Within PBEsol, NbO8Ti2W in Cm is found to have a unit cell volume of 278.3 Å³ and a number of atoms in the cell of 24.

Within r2SCANh, H4HgRb2 in Pnma is found to have a unit cell volume of 570.4 Å³ and a number of atoms in the cell of 28.

ZnCdSn4O6 in Pm was studied in PBEsol, where its conventional cell volume equals 211.2 Å³, its number of atoms in the cell equals 12 and its volume per atom equals 17.60 Å³.

Within r2SCAN+rVV10, As2HgSn in R-3m is found to have a unit cell volume (hexagonal axes) of 271.6 Å³ and a number of atoms in the cell of 12.

Within r2SCAN, GeNaO5Ru in C2/c is found to have a volume of the unit cell of 382.1 Å³, a number of formula units Z of 4 and a volume per atom of 11.94 Å³.

AuRbTe in Pmma was studied in r2SCAN+rVV10, where its conventional cell volume (6 atoms) equals 212.5 Å³.

Within vdW-DF2, CsCl-type PuS is found to have a cell volume V (2 atoms) of 46.40 Å³ and a volume per atom of 23.20 Å³.

LiRbSe in P4/nmm was studied in HSEsol, where its cell volume (Z = 2) equals 153.7 Å³ and its volume per atom equals 25.62 Å³.

Within SCAN, Pt3Te2 in R32 is found to have a cell volume (hexagonal axes) of 307.6 Å³ and a number of atoms in the cell of 15.

Within r2SCAN, cubic Al3Ti is found to have a unit-cell volume of 61.81 Å³ and a number of atoms in the cell of 4.

Within PBEsol, FeNi2PdPt4 in Pm is found to have a cell volume V (Z = 1) of 108.8 Å³.

FOY in C2/c was studied in r2SCAN, where its unit-cell volume equals 1618 Å³, its number of formula units Z equals 40 and its volume per atom equals 13.48 Å³.

Within r2SCAN, LaO4V in Pban is found to have a volume of the unit cell (12 atoms) of 160.3 Å³ and a volume per atom of 13.36 Å³.

Within BEEF-vdW, Co3Ta in P6_3/mmc is found to have a unit cell volume of 96.58 Å³, a number of formula units Z of 2 and a volume per atom of 12.07 Å³.

BiCsSr in P4/nmm was studied in r2SCAN, where its unit cell volume (Z = 2) equals 303.5 Å³.

Within HSE06, Cu2S3Si in Fdd2 is found to have a volume of the conventional unit cell (Z = 16) of 1712 Å³.

MgPbSnTe4Zn in P2/m was studied in SG4, where its volume of the conventional unit cell (8 atoms) equals 222.4 Å³.

Li2Ca in Fd-3m was studied in r2SCAN, where its volume of the conventional unit cell equals 687.1 Å³, its number of atoms in the cell equals 24 and its volume per atom equals 28.63 Å³.

Within PET-OMat-S (machine-learned potential), InMo7 in Im-3m is found to have a unit cell volume of 260.7 Å³, a number of formula units Z of 2 and a volume per atom of 16.29 Å³.

AlBN2 in P-6m2 was studied in vdW-DF-C09 (remark: doubtful: it relaxed to a cell whose proportions differ from the given one's by over 8%), where its volume of the unit cell (4 atoms) equals 42.41 Å³.

Within r2SCAN, Ag3Ba2MgSn4 in P-4m2 is found to have a unit cell volume (10 atoms) of 273.4 Å³.

elpasolite F6NaRb2Sc was studied in r2SCAN, where its unit-cell volume equals 629.6 Å³ and its number of formula units Z equals 4.

CaHScSi in P-6m2 was studied in PET-MAD-S 1.6 (machine-learned potential), where its unit cell volume (Z = 1) equals 77.52 Å³.

Within r2SCAN+rVV10, Co3Sb4Th3 in I-43d is found to have a volume of the unit cell (Z = 4) of 882.4 Å³ and a volume per atom of 22.06 Å³.

chalcopyrite AgAlS2 in I-42d was studied in PET-OMAD-S (machine-learned potential), where its conventional cell volume (16 atoms) equals 331.1 Å³.

Within PBE, zinc-blende BeS in F-43m is found to have a cell volume V of 115.9 Å³, a number of formula units Z of 4 and a volume per atom of 14.48 Å³.

Within LDA, Nb2O6PbSr in Fm-3m is found to have a cell volume (Z = 4) of 512.6 Å³ and a volume per atom of 12.81 Å³.

PdY8 in P-62m was studied in PBEsol, where its conventional cell volume (Z = 1) equals 257.9 Å³ and its volume per atom equals 28.65 Å³.

Cu7Mo3Ti3 in R3m was studied in r2SCAN+rVV10, where its cell volume V (hexagonal axes) equals 518.7 Å³ and its number of atoms in the cell equals 39.

Within WC, KLiS2Zn in I-4m2 is found to have a unit-cell volume of 201.4 Å³, a number of formula units Z of 2 and a volume per atom of 20.14 Å³.

Within PET-OMat-S (machine-learned potential), CuLa2Pd2 in Cmmm is found to have a unit cell volume (10 atoms) of 235.4 Å³.

Sc2Si in P-3m1 was studied in HSE06+D3(BJ), where its conventional cell volume (3 atoms) equals 70.77 Å³ and its volume per atom equals 23.59 Å³.